DFT results

Q: What does r2SCAN give for W2Mn3Fe (P63/mmc)?
A: The W 5d orbital occupancy per atom is 5.1, the occupied W 5d band centre relative to EF is -2.63 eV, the Mn 3d orbital occupancy per atom is 5.7, the occupied Mn 3d band centre relative to EF is -2.95 eV, the Fe 3d orbital occupancy per atom is 6.8 and the occupied Fe 3d band centre relative to EF is -2.42 eV.

Q: What does r²SCAN+rVV10 give for C8H5Br3FNO (P-1)?
A: The C 2p orbital occupancy per atom is 2.5, the occupied C 2p band centre relative to the VBM is -4.96 eV, the H 1s orbital occupancy per atom is 0.6, the occupied H 1s band centre relative to the VBM is -5.98 eV, the O 2p orbital occupancy per atom is 4.6 and the occupied O 2p band centre relative to the VBM is -3.48 eV.

Task: estimate the r2SCAN result for AgP2 (P21/c).
Answer: Ag 4d orbital occupancy per atom 9.8, occupied Ag 4d band centre relative to the VBM -4.82 eV, P 3p orbital occupancy per atom 3.6 and occupied P 3p band centre relative to the VBM -4.78 eV

Q: What does r2SCAN give for Mg2PdGa3 (P63/mmc)?
A: The Pd 4d orbital occupancy per atom is 9.3, the occupied Pd 4d band centre relative to EF is -3.97 eV, the Ga 4s orbital occupancy per atom is 1.1, the occupied Ga 4s band centre relative to EF is -7.00 eV, the Ga 4p orbital occupancy per atom is 2.7 and the occupied Ga 4p band centre relative to EF is -3.91 eV.

Task: estimate the r2SCAN result for CrMn2SnN (P4/mmm).
Answer: Sn 5p orbital occupancy per atom 3.3, occupied Sn 5p band centre relative to EF -3.55 eV, N 2p orbital occupancy per atom 4.4 and occupied N 2p band centre relative to EF -5.70 eV

Task: estimate the r²SCAN+rVV10 result for Sb2AsTe (R-3m).
Answer: Sb 5s orbital occupancy per atom 1.8, occupied Sb 5s band centre relative to EF -9.17 eV, Sb 5p orbital occupancy per atom 2.9, occupied Sb 5p band centre relative to EF -3.60 eV, As 4s orbital occupancy per atom 1.8 and occupied As 4s band centre relative to EF -11.06 eV

Q: What does r2SCAN give for KCd2IO6 (R3)?
A: The K 3p orbital occupancy per atom is 6.0, the occupied K 3p band centre relative to the VBM is -11.11 eV, the Cd 4d orbital occupancy per atom is 9.9, the occupied Cd 4d band centre relative to the VBM is -6.40 eV, the I 5p orbital occupancy per atom is 1.4 and the occupied I 5p band centre relative to the VBM is -5.79 eV.

Task: estimate the r²SCAN+rVV10 result for Rb2AgBiCl6 (I4/m).
Answer: Rb 4p orbital occupancy per atom 6.0, occupied Rb 4p band centre relative to the VBM -10.21 eV, Ag 4d orbital occupancy per atom 9.9, occupied Ag 4d band centre relative to the VBM -2.27 eV, Bi 6s orbital occupancy per atom 2.0 and occupied Bi 6s band centre relative to the VBM -9.88 eV

Task: estimate the r2SCAN result for YFeCuGe2 (I-4m2).
Answer: Y 4d orbital occupancy per atom 2.2, occupied Y 4d band centre relative to EF -2.70 eV, Fe 3d orbital occupancy per atom 6.8, occupied Fe 3d band centre relative to EF -2.43 eV, Cu 3d orbital occupancy per atom 9.7 and occupied Cu 3d band centre relative to EF -3.68 eV

Task: estimate the r2SCAN result for Zr3Rh2IrZn3 (P-62m).
Answer: Zr 4d orbital occupancy per atom 3.1, occupied Zr 4d band centre relative to EF -2.45 eV, Rh 4d orbital occupancy per atom 8.4, occupied Rh 4d band centre relative to EF -2.94 eV, Ir 5d orbital occupancy per atom 8.4 and occupied Ir 5d band centre relative to EF -2.69 eV

Task: estimate the r2SCAN result for SmZrF7 (P21/c).
Answer: Sm 5d orbital occupancy per atom 0.9, occupied Sm 5d band centre relative to the VBM -2.21 eV, Zr 4d orbital occupancy per atom 1.5, occupied Zr 4d band centre relative to the VBM -2.68 eV, F 2p orbital occupancy per atom 5.5 and occupied F 2p band centre relative to the VBM -1.48 eV

Q: What does r²SCAN+rVV10 give for CsGdHgSe3 (Cmcm)?
A: The Cs 5p orbital occupancy per atom is 6.0, the occupied Cs 5p band centre relative to the VBM is -8.04 eV, the Gd 5d orbital occupancy per atom is 1.9, the Gd 4f orbital occupancy per atom is 7.1, the occupied Gd 4f band centre relative to the VBM is -4.59 eV and the Hg 5d orbital occupancy per atom is 9.9.

Task: estimate the r2SCAN result for Ce2MnO2Te2 (C2/m).
Answer: Ce 5d orbital occupancy per atom 1.5, occupied Ce 5d band centre relative to the VBM -4.36 eV, Ce 4f orbital occupancy per atom 1.2, occupied Ce 4f band centre relative to the VBM -0.38 eV, Mn 3d orbital occupancy per atom 5.3 and occupied Mn 3d band centre relative to the VBM -3.63 eV

Q: What does r²SCAN+rVV10 give for Rb3TlNp2Se6 (C2/m)?
A: The Np 5f orbital occupancy per atom is 3.9, the occupied Np 5f band centre relative to the VBM is -1.25 eV, the Se 4p orbital occupancy per atom is 4.7 and the occupied Se 4p band centre relative to the VBM is -2.05 eV.

Q: What does r2SCAN give for SrAgGa2Sn (Imm2)?
A: The Sn 5s orbital occupancy per atom is 1.4, the occupied Sn 5s band centre relative to EF is -7.74 eV, the Sn 5p orbital occupancy per atom is 3.2 and the occupied Sn 5p band centre relative to EF is -2.77 eV.

Q: What does r2SCAN give for Ba3InIr2O9 (P63/mmc)?
A: The Ba 5p orbital occupancy per atom is 5.9, the occupied Ba 5p band centre relative to EF is -11.88 eV, the In 5s orbital occupancy per atom is 0.4, the occupied In 5s band centre relative to EF is -7.34 eV, the In 5p orbital occupancy per atom is 0.7 and the occupied In 5p band centre relative to EF is -5.09 eV.

Task: estimate the r²SCAN+rVV10 result for RbHgInI2 (C2/m).
Answer: Rb 4p orbital occupancy per atom 6.0, occupied Rb 4p band centre relative to the VBM -11.30 eV, Hg 5d orbital occupancy per atom 10, occupied Hg 5d band centre relative to the VBM -6.35 eV, In 5s orbital occupancy per atom 1.9 and occupied In 5s band centre relative to the VBM -3.61 eV

Task: estimate the r2SCAN result for ZrTiSbAs (P-6m2).
Answer: Sb 5p orbital occupancy per atom 3.7, occupied Sb 5p band centre relative to EF -3.01 eV, As 4s orbital occupancy per atom 1.5, occupied As 4s band centre relative to EF -11.93 eV, As 4p orbital occupancy per atom 3.8 and occupied As 4p band centre relative to EF -3.97 eV

Task: estimate the r2SCAN result for YThOsGa (Amm2).
Answer: Y 4d orbital occupancy per atom 1.9, occupied Y 4d band centre relative to EF -1.81 eV, Th 6d orbital occupancy per atom 2.8, occupied Th 6d band centre relative to EF -2.36 eV, Th 5f orbital occupancy per atom 0.6 and occupied Th 5f band centre relative to EF -1.48 eV

Task: estimate the r2SCAN result for BaYIn2 (P4/mmm).
Answer: Ba 5p orbital occupancy per atom 5.9, occupied Ba 5p band centre relative to EF -14.26 eV, Y 4d orbital occupancy per atom 2.0, occupied Y 4d band centre relative to EF -1.99 eV, In 5s orbital occupancy per atom 1.4 and occupied In 5s band centre relative to EF -5.37 eV

Q: What does r2SCAN give for Cu2AgAl2 (P4/mbm)?
A: The Cu 3d orbital occupancy per atom is 9.7, the occupied Cu 3d band centre relative to EF is -4.25 eV, the Ag 4d orbital occupancy per atom is 9.8, the occupied Ag 4d band centre relative to EF is -5.64 eV, the Al 3p orbital occupancy per atom is 2.7 and the occupied Al 3p band centre relative to EF is -4.32 eV.

Q: What does r2SCAN give for V3As2 (P4/m)?
A: The V 3d orbital occupancy per atom is 4.0, the occupied V 3d band centre relative to EF is -1.89 eV, the As 4s orbital occupancy per atom is 1.6, the occupied As 4s band centre relative to EF is -12.00 eV, the As 4p orbital occupancy per atom is 3.8 and the occupied As 4p band centre relative to EF is -4.18 eV.

Q: What does r2SCAN give for Yb2InGe2 (P4/mbm)?
A: The Yb 5d orbital occupancy per atom is 1.9, the occupied Yb 5d band centre relative to EF is -3.40 eV, the Yb 4f orbital occupancy per atom is 13.7, the occupied Yb 4f band centre relative to EF is -0.31 eV, the In 5s orbital occupancy per atom is 0.9 and the occupied In 5s band centre relative to EF is -5.78 eV.

Q: What does r²SCAN+rVV10 give for Cs3AgHg2Cl8 (P-3m1)?
A: The Cs 5p orbital occupancy per atom is 6.0, the occupied Cs 5p band centre relative to the VBM is -7.07 eV, the Ag 4d orbital occupancy per atom is 9.9, the occupied Ag 4d band centre relative to the VBM is -1.94 eV, the Hg 5d orbital occupancy per atom is 10 and the occupied Hg 5d band centre relative to the VBM is -5.97 eV.